CoAu5 [Cmmm, No. 65]; PET-OMat-S (machine-learned potential) (remark: not the ground state; doubtful: it relaxed to a cell whose proportions differ from the given one's by over 8%); volume of the unit cell 204.1 Å³; number of atoms in the cell 12
V3Nb2C5 [I4/mmm, No. 139]; PET-MAD-S 1.6 (machine-learned potential); volume of the unit cell 201.1 Å³; number of formula units Z 2; volume per atom 10.06 Å³
CsRbCd2As2 [P-3m1, No. 164]; PBEsol; volume of the unit cell 196.9 Å³; number of formula units Z 1
HgZnS2 [P3m1, No. 156]; PET-OMat-S (machine-learned potential); volume of the unit cell 93.69 Å³; number of atoms in the cell 4
MoZn4Cd2 [I4/mmm, No. 139]; HSE06; volume of the unit cell 253.9 Å³; number of formula units Z 2
C14H12BBrN2O2 [C2/m, No. 12]; r2SCAN+rVV10; volume of the unit cell (128 atoms) 1313 Å³; volume per atom 10.26 Å³
BiCdO2Cl [P2_1/m, No. 11]; PBE; volume of the unit cell 208.4 Å³; number of atoms in the cell 10
CsRbCl2 [P4/mmm]; SevenNet-l3i5+D3(BJ) (machine-learned potential); volume of the unit cell 132.4 Å³; number of atoms in the cell 4